Simulation summary

* Sr2Ir4Sn3Bi intermetallic in P-4m2: r2SCAN density of states at the Fermi energy 0.49 per eV per atom
* MnS2 in R-3m, sheet, 2 layers: LDA cleavage energy 0.12 J/m2
* OsP2(001) (Pnnm)/CuGaS2(101) (I-42d) interface: r²SCAN+rVV10 with HSE06 band edges barrier height for holes going from OsP2 to CuGaS2 0.503 eV, barrier height for electrons going from CuGaS2 to OsP2 -0.304 eV
* silicon nitride imide in Cmc21: HSE06 computed E_gap 6.58 eV